First-principles data

According to HSE06@PBE, KAs4O6I (space group P6/mmm) has a computed bandgap energy of 3.51 eV.

According to DFT-r2SCAN, NaLu$_2$OF$_5$ (space group P1) has a magnetization M of 0.00 μ_B/atom.

At the DFT-r2SCAN level, Li$_2$HgAl (space group P4/mmm) shows a V/N of 16.3 Å³/atom.

At the DFT-r2SCAN level, Na$_2$GeTaO$_5$F (space group Pc) shows a computed bandgap energy of 3.28 eV.